We ran r²SCAN on Ru₂Si (space group I4/mmm) and found that its closest Ru–Si contact distance is 2.46 Å.
We ran r2SCAN+rVV10 on the cubic thorium monotelluride (111)/monoclinic strontium dialuminate (100) interface and found that its shortest interatomic distance across the interface is 2.21 Å and its interface dipole barrier is 1.32 eV.
We ran r2SCAN+rVV10 on MnS₂ (space group C2/m) and found that its out-of-plane distance between a layer's outermost nuclei is 2.69 Å, its layer strain upon isolation from the bulk is 0.0 %, its layer-to-layer distance in the crystal is 5.78 Å and its minimum interatomic separation between neighbouring layers is 3.64 Å.
When C₈H₇NO₂ (space group P2₁) is calculated with r2SCAN+D4 (remark: doubtful), the hole effective mass (harmonic mean over directions) is 2.259 m_e.
When Cd0.375Mg0.625Se/GaAs0.125P0.0625Sb0.8125 on Cd0.375Mg0.625Se(110) is calculated with HSE06 with spin–orbit coupling, the valence band offset Ev(first layer) − Ev(second layer) is -1.997 eV, the calculated band gap of the first layer is 2.579 eV and the calculated band gap of the second layer is 0.607 eV.
We ran r2SCAN+rVV10 on Ba₇PS₅ (space group Cmcm) and found that its electron population outside the atomic regions per formula unit is 0.11.
When Li₂MgGa (space group Fm3̄m) is calculated with HSE12s, the atomic volume is 16.7 Å^3/atom.
We ran r²SCAN on AgZn₆Ga (space group Amm2) and found that its Ag 4d partial density of states at the Fermi level per eV per Ag atom is 0.049, its Zn 3d partial density of states at the Fermi level per eV per Zn atom is 0.009, its Ga 4s partial density of states at the Fermi level per eV per Ga atom is 0.081 and its Ga 4p partial density of states at the Fermi level per eV per Ga atom is 0.39.